First-principles data

Formula & Symmetry & Theory & Result \\
\hline
HZO (HfZrO4) & R-3m, #166 & MACE-MPA-0 (machine-learned potential) & cell volume (hexagonal axes, 18 atoms) 200.9 Å³; volume per atom 11.16 Å³ \\
monoclinic CuIn5S8 & C2, #5 & DFT (r2SCAN) & cell volume (Z = 2) 697.2 Å³ \\
C40 tantalum disilicide & - & MACE-MPA-0 (machine-learned potential) & cell volume 130.1 Å³; number of formula units Z 3; volume per atom 14.46 Å³ \\
L10 CoNi & P4/mmm, #123 & SevenNet-0 (machine-learned potential) & cell volume (2 atoms) 21.63 Å³ \\
L10 NiFe & - & DFT (PBEsol) & cell volume (Z = 1) 21.52 Å³; volume per atom 10.76 Å³ \\
orthorhombic CaMg2Te3 & Immm, #71 & PET-OMAD-S (machine-learned potential) & cell volume (12 atoms) 330.3 Å³ \\
cubic Zr3TiO8 & P-43m, #215 & TM & cell volume 131.6 Å³; number of formula units Z 1 \\
monoclinic Bi2Mo2O9 & P21/c, #14 & revPBE & cell volume 1701 Å³; number of formula units Z 8; volume per atom 16.36 Å³ \\
tetragonal Cu2BrCl & P-4m2, #115 & DFT (PBEsol) & cell volume (4 atoms) 80.54 Å³ \\
cubic LiSrGaH6 & F-43m, #216 & r2SCAN+rVV10 & cell volume (36 atoms) 395.3 Å³; volume per atom 10.98 Å³ \\
tetragonal hafnium diantimonide (HfSb2) & P4/nmm, #129 & DFT (r2SCAN) & cell volume 145.4 Å³; number of formula units Z 2 \\
Be4Te3O & P-43m & DFT (PBEsol) & cell volume (8 atoms) 138.2 Å³ \\